DFT results

compound  space group  method  result
tetragonal K<sub>2</sub>NaTcO<sub>4</sub> (potassium sodium technetium oxide)  I-4  r²SCAN  unit cell volume 269.3 Å³; number of formula units Z 2; volume per atom 16.83 Å³
hexagonal Ni<sub>6</sub>BSi<sub>2</sub>  P-62m  GGA-PBEsol  unit cell volume (9 atoms) 90.03 Å³
orthorhombic Ba<sub>3</sub>Sc<sub>2</sub>IrO<sub>9</sub> (barium scandium iridium oxide)  Immm  r²SCAN  unit cell volume (Z = 4) 832.2 Å³
MgTiCl6  R-3  r²SCAN  unit cell volume (hexagonal axes) 540.2 Å³; number of atoms in the cell 24; volume per atom 22.51 Å³
monoclinic Ca-Nd-Pd compound CaNd<sub>2</sub>Pd<sub>2</sub>  C2/m  r²SCAN  unit cell volume 534.4 Å³; number of formula units Z 4
rhombohedral Sr-Au compound SrAu<sub>3</sub>  R-3m  GGA-PBEsol  unit cell volume (hexagonal axes) 281.3 Å³; number of formula units Z 3
orthorhombic TlBO<sub>3</sub>  Pnma  r2SCANh  unit cell volume 216.4 Å³; number of atoms in the cell 20
tetragonal BaCa<sub>2</sub>NBi  P4/mmm  GGA-PBEsol  unit cell volume (5 atoms) 134.0 Å³